Computed values

Pt3AgCu4 intermetallic (space group Pmm2), -3% [010] uniaxial strain, lateral dimensions fixed by hybrid DFT (HSE06) -> N(E) within ~0.2 eV of EF 0.319 states/eV per atom, strain-induced change in total energy 8.112 meV/atom, uniaxial stress (+ tensile, − compressive) -6.209 GPa